Computed values

Formula, Symmetry, Theory, κ_lat at 300 K from Slack's equation [W/m-K]
CN, Pnnm, Slack's formula on r²SCAN's elastic constants, 320.3
indium antimonate, P21/c, Slack's formula on r²SCAN's elastic constants, 10.25
KLuZnTe3, Cmcm, Slack's formula on r²SCAN's elastic constants, 0.4